First-principles data

Calculations on CaIrRhO₆ (space group P-31m) with PBEsol yield a cell volume of 226.6 Å³ and a number of atoms in the cell of 18.

With EAM (force field), we obtain for CoPd₄Ni₈ (space group C2/m) a cell volume (26 atoms) of 320.3 Å³.